Crystal, Symmetry, System, Theory, Remark, Result, experiment
YNb2Ni9, R-3m, -, r²SCAN, -, states at the Fermi level per eV per atom of its element (Y 4d) 0.33; states at the Fermi level per eV per atom of its element (Nb 4d) 1.09; states at the Fermi level per eV per atom of its element (Ni 3d) 0.84, -
Ag2CoGaF7 weberite, -, -, r2SCAN+U, -, Neel temperature 14 K; mean field temperature 42 K; Curie Weiss temperature -43 K; magnon bandwidth 7.3 meV; fastest magnon speed 3.9 km/s; slowest magnon speed 1.1 km/s, -
schiavinatoite (NbBO4), -, negative charge carriers (e⁻), HSE06 + spin-orbit coupling, -, Seebeck coefficient at 900 K (doping 1e+18 per cm³) -853 μV/K; Seebeck coefficient at 900 K (doping 1e+19 per cm³) -654 μV/K; Seebeck coefficient at 900 K (doping 1e+20 per cm³) -456 μV/K; Seebeck coefficient at 900 K (doping 1e+21 per cm³) -256 μV/K, -
chalcopyrite AgAlS2, I-42d, -, r2SCAN+rVV10, -, density 3.94 g/cm³; energy above competing phases -61 meV/atom; cohesive energy 4.17 eV/atom, density = 3.94 g/cm³ (chalcopyrite)
Ca2MgWO6, P21/c, Gd on Ca's site, r2SCAN with HSE06 band edges, "further charges may be stable; Its formation energy is below zero at every Fermi level, so either the crystal takes up this defect in bulk, or a competing phase that would limit it isn't listed, or that is only the error of Gd's chemical potential", emission width at 300 K (hole capture at charge 0) 0.68 eV, -
WRuPt4, C2/m, -, r²SCAN, -, states at the Fermi level per eV per atom of its element (W 5d) 0.86; states at the Fermi level per eV per atom of its element (Ru 4d) 1.71; states at the Fermi level per eV per atom of its element (Pt 5d) 0.53, -
delta′-SrSiO3, -, at 300 K, r²SCAN, -, cubic forces at classical thermal displacements percent of harmonic 14; four phonon percent of heat carrying phonons scattering 12; tunnelling percent of conductivity 18, -
Bi3InSn2Se8, C2/m, lithium dopant on a tin site, r2SCAN+rVV10 with HSE06 band edges, -, transition level above valence band (+1/-1) 0.17 eV; transition level below conduction band (+1/-1) 0.48 eV, -
La6AsSe5, C2/m, -, r2SCAN+rVV10, -, mean Bader charge (La) 1.56 e; mean Bader charge (As) -1.86 e; mean Bader charge (Se) -1.51 e, -
Zr4Co2AsP, Pm, -, r²SCAN, -, elastic constant (C11) 278 GPa; elastic constant (C12) 98.3 GPa; elastic constant (C13) 82.5 GPa; elastic constant (C22) 232 GPa; elastic constant (C23) 103 GPa; elastic constant (C33) 217 GPa, -
CaMnSnO4, Imma, at 600 K, r2SCAN+U, -, lattice thermal conductivity within one 100 nm grain (a) 3.6 W/(m K); lattice thermal conductivity within one 100 nm grain (b) 2.5 W/(m K); lattice thermal conductivity within one 100 nm grain (c) 2.5 W/(m K), -
MgPt5Te, P4/mmm, -, r²SCAN, -, plasma frequency 2.38 eV; rms Fermi velocity 4.85 ×10⁵ m/s; resistivity times mean free path 45.2 ×10⁻¹⁶ Ω m²; lowest plasma frequency 2.20 eV; highest plasma frequency 2.47 eV; resistivity times mean free path along best axis 40.4 ×10⁻¹⁶ Ω m², -